| Crystal | Space group | Method | Result |
|---|---|---|---|
| FeAlIrO6 | P-31c | r²SCAN+U | Fe 3d contribution to N(EF) in states per eV per Fe atom 0.029; Al 3p contribution to N(EF) in states per eV per Al atom 0.002; Ir 5d contribution to N(EF) in states per eV per Ir atom 0.20; O 2p contribution to N(EF) in states per eV per O atom 0.073 |
| LaPt5Ge2 | Immm | r²SCAN | La 5d contribution to N(EF) in states per eV per La atom 0.39; La 4f contribution to N(EF) in states per eV per La atom 0.073; Pt 5d contribution to N(EF) in states per eV per Pt atom 0.39; Ge 4s contribution to N(EF) in states per eV per Ge atom 0.031; Ge 4p contribution to N(EF) in states per eV per Ge atom 0.31 |
| TiMnCu4Al2 | P4/mmm | r²SCAN | Ti 3d contribution to N(EF) in states per eV per Ti atom 1.34; Mn 3d contribution to N(EF) in states per eV per Mn atom 0.34; Cu 3d contribution to N(EF) in states per eV per Cu atom 0.091; Al 3p contribution to N(EF) in states per eV per Al atom 0.21 |
| Pd2HfGe | Cmcm | r²SCAN | Pd 4d contribution to N(EF) in states per eV per Pd atom 0.34; Hf 5d contribution to N(EF) in states per eV per Hf atom 0.85; Ge 4s contribution to N(EF) in states per eV per Ge atom 0.021; Ge 4p contribution to N(EF) in states per eV per Ge atom 0.54 |
| Mn3Cr3Se8 | R-3m | r²SCAN | Mn 3d contribution to N(EF) in states per eV per Mn atom 0.19; Cr 3d contribution to N(EF) in states per eV per Cr atom 0.067; Se 4p contribution to N(EF) in states per eV per Se atom 0.20 |
| ordered Hf0.75Zr0.25Rh | R-3m | r²SCAN | Hf 5d contribution to N(EF) in states per eV per Hf atom 0.61; Zr 4d contribution to N(EF) in states per eV per Zr atom 1.06; Rh 4d contribution to N(EF) in states per eV per Rh atom 0.57 |
| Nb3MoMn8 | P1 | r²SCAN | Nb 4d contribution to N(EF) in states per eV per Nb atom 0.89; Mo 4d contribution to N(EF) in states per eV per Mo atom 0.89; Mn 3d contribution to N(EF) in states per eV per Mn atom 0.56 |
| Nb4GeC2As | P-6m2 | r²SCAN | Nb 4d contribution to N(EF) in states per eV per Nb atom 0.49; Ge 4s contribution to N(EF) in states per eV per Ge atom 0.027; Ge 4p contribution to N(EF) in states per eV per Ge atom 0.28; C 2p contribution to N(EF) in states per eV per C atom 0.10; As 4s contribution to N(EF) in states per eV per As atom 0.016; As 4p contribution to N(EF) in states per eV per As atom 0.15 |